DFT results

InAsS3Se [P1] by rSCAN -> calculated bandgap 1.97 eV